DFT results

* Mn in P63/mmc: MEAM (force field) unit-cell volume (4 atoms) 50.00 Å³, volume per atom 12.50 Å³
* manganese carbodiimide in P6₃/mmc, hexagonal: r2SCAN unit-cell volume 90.64 Å³, number of atoms in the cell 8
* Be2BiI in P3m1: RPBE+D3 unit-cell volume 107.9 Å³, number of atoms in the cell 4, volume per atom 26.97 Å³
* La₂Sc₂O in P4/mmm, tetragonal: r2SCAN+rVV10 unit-cell volume 111.0 Å³, number of formula units Z 1, volume per atom 22.20 Å³
* GaScIn₂O₆ in R3, rhombohedral: PBEsol unit-cell volume (hexagonal axes) 350.7 Å³, number of formula units Z 3
* Mn₃Ir in Fm3̄m, cubic: MACE-MPA-0 (machine-learned potential) unit-cell volume 208.4 Å³, number of atoms in the cell 16
* IrAl in P213: r2SCAN unit-cell volume 112.0 Å³, number of atoms in the cell 8
* rubidium lead bromide in R3̄c, rhombohedral: HSE06 unit-cell volume (hexagonal axes, Z = 6) 1201 Å³, volume per atom 40.02 Å³
* Ni₂Ga₂O₅ in P2, monoclinic: r2SCAN+U unit-cell volume (Z = 8) 713.5 Å³
* Ba₂ZrTiO₆ in P4mm, tetragonal: PBEsol unit-cell volume 138.1 Å³, number of atoms in the cell 10
* TaNi₅ in P6̄2m, hexagonal: PET-OMat-S (machine-learned potential) unit-cell volume 70.79 Å³, number of atoms in the cell 6
* Ru2FePb in Fm-3m: PBEsol unit-cell volume 243.3 Å³, number of formula units Z 4
* ScIr₃Sn₂ in P6/mmm, hexagonal: r2SCAN unit-cell volume 117.7 Å³, number of atoms in the cell 6, volume per atom 19.62 Å³
* AsNS2F6 in C2/m: rev-vdW-DF2 unit-cell volume 311.2 Å³, number of atoms in the cell 20, volume per atom 15.56 Å³
* CuAu₃ in P6₃/mmc, hexagonal: EAM (force field) unit-cell volume 122.1 Å³, number of atoms in the cell 8, volume per atom 15.26 Å³
* AgInSn in P4₂/mmc, tetragonal: optB86b-vdW unit-cell volume (6 atoms) 149.1 Å³, volume per atom 24.85 Å³